Computed values

At the r2SCAN+U level, MnTiTeO6 in P-31c shows a convex hull distance ΔE_hull of 30 meV/atom, a crystal density of 5.15 g/cm³ and a formation energy E_f calculated with spin–orbit coupling (SOC) of -2.092 eV per atom.

According to r2SCAN, TiSnO4 in Cmmm has a convex hull distance ΔE_hull of 25 meV/atom, an energy of cohesion of 5.79 eV per atom, a crystal density of 5.67 g/cm³ and a formation energy E_f calculated with spin–orbit coupling (SOC) of -2.569 eV per atom.

According to r2SCAN+rVV10, Tl3Sb2AsTe6 in C2/m has a convex hull distance ΔE_hull of 9 meV/atom, an energy of cohesion of 2.76 eV per atom, a crystal density of 7.28 g/cm³ and a formation energy E_f calculated with spin–orbit coupling (SOC) of -0.170 eV per atom.

At the r2SCAN level, Ba3Sr2Ca4Mg3Si6O24 in P3 shows a convex hull distance ΔE_hull of 5 meV/atom, an energy of cohesion of 6.10 eV per atom and a crystal density of 4.29 g/cm³.

At the r2SCAN level, Ca10(PO4)6Se in P-3 shows a convex hull distance ΔE_hull of 0.0 meV/atom, an energy of cohesion of 5.85 eV per atom and a crystal density of 3.27 g/cm³.

At the r2SCAN+rVV10 level, CsRb4K3I8 in R-3m shows a convex hull distance ΔE_hull of 13 meV/atom, an energy of cohesion of 2.86 eV per atom, a crystal density of 3.50 g/cm³ and a formation energy E_f calculated with spin–orbit coupling (SOC) of -1.688 eV per atom.

At the r2SCAN+U level, RaCrF6 in C2/m shows a convex hull distance ΔE_hull of 0.0 meV/atom, a crystal density of 5.53 g/cm³ and a formation energy E_f calculated with spin–orbit coupling (SOC) of -3.324 eV per atom.

According to r2SCAN, Rb3Tm(BO3)2 in P-3m1 (remark: 4f levels left out) has a convex hull distance ΔE_hull of 0.0 meV/atom and a crystal density of 4.78 g/cm³.

According to r2SCAN+U, MgV5O12 in P1 has a convex hull distance ΔE_hull of 58 meV/atom and a crystal density of 4.11 g/cm³.

At the r2SCAN level, LiAlSi2O6·H2O in P1 shows a convex hull distance ΔE_hull of 2 meV/atom, an energy of cohesion of 5.58 eV per atom and a crystal density of 2.30 g/cm³. Experiment gives LiAlSi2O6·H2O (P1) a density of 2.28 g/cm³ (bikitaite, calculated from X-ray cell).

According to r2SCAN+rVV10, C14H15N3O3 in P-1 has a convex hull distance ΔE_hull of 205 meV/atom, an energy of cohesion of 4.94 eV per atom and a crystal density of 1.50 g/cm³.

At the r2SCAN level, Cs6CdF8 in R-3 shows a convex hull distance ΔE_hull of 49 meV/atom, an energy of cohesion of 3.59 eV per atom and a crystal density of 4.88 g/cm³.

According to r2SCAN+rVV10, K2S3 in Cmc21 has a convex hull distance ΔE_hull of 0.0 meV/atom, an energy of cohesion of 3.19 eV per atom and a crystal density of 2.20 g/cm³. In experiments on K2S3 (Cmc21), the density is 2.102 g/cm³.

According to r2SCAN, TlHgScF6 in P312 has a convex hull distance ΔE_hull of 62 meV/atom, an energy of cohesion of 4.13 eV per atom, a crystal density of 5.55 g/cm³ and a formation energy E_f calculated with spin–orbit coupling (SOC) of -2.787 eV per atom.

At the r2SCAN+rVV10 level, Tl2PaI2Cl4 in C2/m shows a convex hull distance ΔE_hull of 61 meV/atom, an energy of cohesion of 3.73 eV per atom, a crystal density of 5.28 g/cm³ and a formation energy E_f calculated with spin–orbit coupling (SOC) of -1.491 eV per atom.

At the r2SCAN+U level, K2NiWO2(PO4)2 in P41212 shows a convex hull distance ΔE_hull of 0.0 meV/atom and a crystal density of 4.00 g/cm³.